DFT results

Crystal & Space group & Method & Result \\
\hline
TlGaF4 & C2/c & r2SCAN+rVV10 & electron self-trapping energy 0.07 eV; depth of the self-trapped electron's level 2.49 eV \\
Na2MoO4 & I-42d & r²SCAN & electron self-trapping energy 0.98 eV; depth of the self-trapped electron's level 2.39 eV; depth of the level of an electron self-trapped on Mo 2.39 eV \\